Compound & Space group & Method & Result \\
\hline
Sc$_3$ZnAlIn & I4/mmm & HSE06 & volume of the conventional unit cell (24 atoms) 483.5 Å³ \\
BiSc$_2$O$_5$ & Pc & r2SCAN+rVV10 & cell volume 809.6 Å³; number of atoms in the cell 64 \\
Li$_2$RuWO$_6$ & P1 & r2SCAN+U & unit cell volume 105.2 Å³; number of atoms in the cell 10 \\
Pb12O17 & P1 & r²SCAN & unit cell volume (Z = 1) 516.5 Å³ \\
Y$_2$ScGe$_2$ & Immm & r²SCAN & unit cell volume (10 atoms) 231.9 Å³; volume per atom 23.19 Å³ \\
Fe$_2$Al$_2$As$_2$O$_9$ & Pbam & r2SCAN+U & cell volume 371.7 Å³; number of formula units Z 2; volume per atom 12.39 Å³ \\
Mg$_2$Ge$_2$AsP$_3$ & C2 & r²SCAN & unit-cell volume 362.6 Å³; number of formula units Z 2; volume per atom 22.66 Å³ \\
RbNbTeO$_6$ & Imma & r2SCAN+rVV10 & cell volume (Z = 4) 541.1 Å³ \\
sulvanite (Cu$_3$VS$_4$) & - & r²SCAN & volume of the conventional unit cell (Z = 1) 155.4 Å³ \\
Y$_2$Pt$_2$Ga$_3$ & C2/m & PBEsol & conventional cell volume (14 atoms) 260.2 Å³ \\
Cs$_2$NaTiCl$_6$ & Fm$\bar{3}$m & PET-OMat-S (machine-learned potential) & conventional cell volume (Z = 4) 1177 Å³ \\
NiFe & P-6m2 & EAM (force field) & unit-cell volume 21.26 Å³; number of formula units Z 1 \\
CrTaO$_4$ & Imma & r2SCAN+U & unit-cell volume 258.0 Å³; number of formula units Z 4 \\
ScZr$_5$C$_6$ & C2/m & r²SCAN & cell volume V 312.2 Å³; number of formula units Z 2 \\
Tl2Hg3Te4 & C2/c & MS2 & unit-cell volume 1129 Å³; number of atoms in the cell 36; volume per atom 31.37 Å³ \\
Y$_2$Pt$_2$Al & Immm & r²SCAN & conventional cell volume 207.7 Å³; number of atoms in the cell 10 \\
Ta$_2$Nb$_2$AsP$_3$ & Cm & PBE & unit cell volume 261.6 Å³; number of formula units Z 2; volume per atom 16.35 Å³ \\
V$_4$WIr$_5$ & P4/mmm & PET-OMat-S (machine-learned potential) & volume of the conventional unit cell 141.7 Å³; number of atoms in the cell 10 \\
SnGe$_3$Si$_8$ & P3m1 & LDA & cell volume 259.1 Å³; number of formula units Z 1 \\
WNi$_2$Si$_3$ & R3m & PBEsol & conventional cell volume (hexagonal axes, 18 atoms) 244.4 Å³ \\
Ti$_3$NbN$_4$ & Pm$\bar{3}$m & PBEsol & unit cell volume 77.09 Å³; number of atoms in the cell 8 \\
C12H8N6O2S2 & P-1 & r2SCAN+rVV10 & cell volume V (60 atoms) 621.0 Å³ \\
LaSn$_3$P$_4$ & Pm$\bar{3}$m & r²SCAN & unit-cell volume (Z = 1) 188.6 Å³; volume per atom 23.57 Å³ \\
ZrGe$_3$S$_2$Se$_6$ & Pm & r2SCAN+D3(BJ) & volume of the conventional unit cell 281.7 Å³; number of atoms in the cell 12 \\
Ac$_2$RuZn & Amm2 & PBEsol & cell volume 213.6 Å³; number of atoms in the cell 8 \\
L12 PdCu$_3$ & Pm$\bar{3}$m & PBEsol & unit-cell volume 48.78 Å³; number of formula units Z 1; volume per atom 12.19 Å³ \\
CrFe$_3$ & R$\bar{3}$m & MEAM (force field) & volume of the unit cell (hexagonal axes, 12 atoms) 141.5 Å³ \\
BaW$_{31}$ & Fm$\bar{3}$m & r²SCAN & volume of the unit cell (Z = 4) 2070 Å³ \\
W$_3$Mo$_3$B$_2$P$_2$ & Amm2 & PET-MAD-S 1.6 (machine-learned potential) & unit cell volume 255.1 Å³; number of formula units Z 2 \\
CaCu$_2$Sb$_2$ & P$\bar{3}$m1 & PET-OMat-S (machine-learned potential) & volume of the unit cell (Z = 1) 116.3 Å³; volume per atom 23.27 Å³ \\
orthorhombic Sb$_2$S$_3$ & - & AM05 & cell volume (20 atoms) 494.4 Å³ \\
ScAgIn2 & Fm-3m & HSE03 & volume of the conventional unit cell 344.3 Å³; number of atoms in the cell 16; volume per atom 21.52 Å³ \\